With r2SCAN, we obtain for SrCa2Ag [P4/mmm] a mean Bader basin volume (Sr) of 34.7 Å³, a mean Bader basin volume (Ca) of 31.8 Å³ and a mean Bader basin volume (Ag) of 47.0 Å³.
With LDA, we obtain for Cu2AlGaS4 [I-4] (remark: without LO-TO splitting) a top optical phonon of 440 cm-1.
With r2SCAN, we obtain for Y3NiIr2In3 [P-62m] a unscreened plasma energy of free electrons of 3.79 eV, a least unscreened plasma energy over polarisations of 2.91 eV, a lowest plasmon of 13.62 eV, a plasmonic quality −ε1/ε2 at 633 nm of 0.04, a sunlight absorbed by an opaque piece of 40 % and a daylight through a 10 nm film of 24 %.
Calculations on Ba2PbB2S6 [C2/m] with r²SCAN+rVV10 shifted to the HSE06 gap yield a theoretical onset above band gap of 1.01 eV, an onset of direct absorption at 10 per μm of 3.27 eV, a direct absorption at 589 nm of 0.00 per μm and an efficiency of an ideal solar cell 0.5 μm thick by direct absorption of 3.1 %.